DFT results

crystal & space group & functional & result \\
\hline
Pd7Pt2In3 & Fmmm & r²SCAN & average Bader volume per Pd atom 16.1 Å³; average Bader volume per Pt atom 18.5 Å³; average Bader volume per In atom 14.4 Å³ \\
Y2Zr3Si4 & P21/c & r²SCAN & average Bader volume per Y atom 16.1 Å³; average Bader volume per Zr atom 16.0 Å³; average Bader volume per Si atom 25.4 Å³ \\
CaLa5Ir4 & C2/m & r²SCAN & average Bader volume per Ca atom 14.7 Å³; average Bader volume per La atom 23.6 Å³; average Bader volume per Ir atom 33.6 Å³ \\
La2Ni4Ga3Sn & P-4m2 & r²SCAN & average Bader volume per La atom 21.4 Å³; average Bader volume per Ni atom 16.4 Å³; average Bader volume per Ga atom 17.0 Å³; average Bader volume per Sn atom 21.5 Å³ \\
Pt2GeBi3 & Pm & r²SCAN+rVV10 & average Bader volume per Pt atom 23.7 Å³; average Bader volume per Ge atom 18.8 Å³; average Bader volume per Bi atom 26.4 Å³ \\
FrFe2S3 & Cmcm & r²SCAN+rVV10 & average Bader volume per Fr atom 40.2 Å³; average Bader volume per Fe atom 11.6 Å³; average Bader volume per S atom 30.2 Å³ \\
Ag5Zn4 & I4/mmm & r²SCAN & average Bader volume per Ag atom 17.6 Å³; average Bader volume per Zn atom 13.5 Å³ \\
Y2MgRh3 & P-3m1 & r²SCAN & average Bader volume per Y atom 13.9 Å³; average Bader volume per Mg atom 5.9 Å³; average Bader volume per Rh atom 25.3 Å³ \\